1. monoclinic C<sub>14</sub>H<sub>12</sub>S<sub>6</sub> [C2/c, no. 15]: r2SCAN+rVV10 calculated energy gap 2.1 eV
2. monoclinic Ba<sub>2</sub>GeSi<sub>2</sub> [C2/m, no. 12]: HSE06 calculated energy gap 0.0 eV
3. monoclinic CuP<sub>2</sub> (copper diphosphide) [P2<sub>1</sub>/c, no. 14]: r2SCAN shifted to the HSE06 gap principal index of refraction at λ = 589 nm with vibration direction 18° from c 4.25, principal refractive index at 589 nm (40° from a) 4.53, refractive index along the b axis at 589 nm 4.59
4. AuCuSb [F-43m]: AM05 electronic density of states near the Fermi level (within about 0.2 eV) 0.337 states/eV per atom, avg. Fermi velocity v<sub>F</sub> 9.410 10⁵ m/s
5. ErAu/GaP(110) interface: r2SCAN with HSE06 band edges (remark: this method failed its lab check; 4f levels left out) n-type Schottky barrier 1.02 eV, p-type Schottky barrier 1.21 eV
6. Ce5Nb2O12 [C2/m]: r2SCAN thermal-conductivity-weighted median phonon mean free path at 300 K from r2SCAN BTE calculations 67.3 nm, relative weight of four-phonon processes in the scattering of heat-conducting phonons at 300 K (r2SCAN Boltzmann transport) 3.8 %
7. orthorhombic CrSbSe<sub>3</sub> (chromium antimony triselenide) [Pnma, no. 62]: r2SCAN+rVV10 abs(C<sub>Q</sub>) for Sb 239 MHz, highest NQR transition frequency for Sb 71.3 MHz
8. Co2PdPt3 [P4/mmm]: r2SCAN average QTAIM atomic volume of Co 9.8 Å³, average QTAIM atomic volume of Pd 14.2 Å³, average QTAIM atomic volume of Pt 16.6 Å³
9. cubic HgSrCs<sub>2</sub>Cl<sub>6</sub> [Fm-3m, no. 225]: r2SCAN+rVV10 conduction-band effective mass 0.50 m0
10. triclinic SbOF<sub>3</sub> [P-1, no. 2], O on the F site (O<sub>F</sub>), site 2i at 0.23 0.56 0.52: r2SCAN+rVV10 with HSE06 band edges (remark: further charges may be stable) emission bandwidth at 300 K for electron capture by a center of charge 0 0.78 eV
11. AlIn2Se2S2 [C2/m]: HSEsol electronic density of states near the Fermi level (within about 0.4 eV) 0.194 states/eV per atom, ΔE<sub>mix</sub> vs. C2/m In<sub>3</sub>Se<sub>2</sub>S<sub>2</sub> and C2/m Al<sub>3</sub>Se<sub>2</sub>S<sub>2</sub> 38.97 meV/atom
12. LN-type zinc metastannate: r2SCAN formation enthalpy -1.7 eV atom⁻¹
13. triclinic Zr<sub>3</sub>Y<sub>4</sub>O<sub>12</sub> [P-1, no. 2], (01-1) surface, terminated by O over O, O, O and O: r2SCAN position of filled surface states above the valence band edge 0.34 eV, bulk CBM minus lowest unoccupied surface-state energy 0.25 eV, tensile surface stress τ averaged over in-plane directions 2.5 N/m
14. rhombohedral KVS<sub>2</sub>O<sub>8</sub> [R-3, no. 148]: r2SCAN+U mean Bader charge on potassium atoms 0.91 e, mean Bader charge on vanadium atoms 2.08 e, mean Bader charge on sulfur atoms 4.10 e, mean Bader charge on oxygen atoms -1.40 e
15. V2Mn3Ga [P-3m1], (0001) surface: r2SCAN surface energy γ 2.1 J m⁻²
16. tetragonal PbTiO3 [P4mm], Tb on Pb's site: HSE06 (remark: further charges may be stable) spectral width of the emission at T = 300 K (h⁺ capture, initial q = 0) 0.62 eV